Computed values

monoclinic BeK2Si4O10 (No. 14); r²SCAN; cell volume V: 934.3 Å³; number of atoms in the cell: 68
Ba3ZrNbSnO9 (Amm2); PBE; volume of the conventional unit cell (Z = 2): 440.7 Å³; volume per atom: 14.69 Å³
Pb4SnS5 (I4/mmm); LDA; unit cell volume (Z = 2): 500.6 Å³; volume per atom: 25.03 Å³
orthorhombic Bi2Au2Mg5 (No. 64); r²SCAN; unit-cell volume: 824.0 Å³; number of formula units Z: 4
rhombohedral Mo2Ti2Nb3 (No. 166); HSE06; unit cell volume (hexagonal axes, Z = 3): 351.6 Å³; volume per atom: 16.74 Å³
hexagonal TaScN2 (No. 194); r2SCAN+rVV10; cell volume: 85.28 Å³; number of formula units Z: 2
Y6InBiO2 (Fm-3m); PBEsol; volume of the conventional unit cell (Z = 4): 849.8 Å³; volume per atom: 21.25 Å³
monoclinic Ti3Hf2MgN6 (No. 12); r²SCAN; volume of the conventional unit cell: 247.9 Å³; number of formula units Z: 2
rhombohedral TlGdS2 (No. 166); PET-OMat-S (machine-learned potential); cell volume V (hexagonal axes): 325.1 Å³; number of atoms in the cell: 12; volume per atom: 27.09 Å³
orthorhombic SnNiRuSi (No. 31); PET-MAD-S 1.6 (machine-learned potential); unit cell volume (Z = 2): 124.0 Å³
tetragonal Al8Pd (No. 139); PET-MAD-S 1.6 (machine-learned potential); unit cell volume: 275.1 Å³; number of formula units Z: 2
monoclinic Al3Mo2Y4C3 (No. 15); r²SCAN; cell volume: 852.0 Å³; number of atoms in the cell: 48
orthorhombic AlNbO4 (aluminium niobate) (No. 18); PBEsol; cell volume (Z = 2): 121.7 Å³; volume per atom: 10.14 Å³
Sc2Te5S (Cm); r2SCAN+D3(BJ); volume of the conventional unit cell: 858.8 Å³; number of atoms in the cell: 32; volume per atom: 26.84 Å³
AlB2-type niobium diboride (No. 191); PBE; cell volume: 28.00 Å³; number of atoms in the cell: 3; volume per atom: 9.332 Å³
SrMg5 (F-43m); r²SCAN; unit cell volume (Z = 4): 655.6 Å³